Hf₂CrAg (P4/mmm) | PBEsol | Debye temperature derived from elastic moduli 233.9 K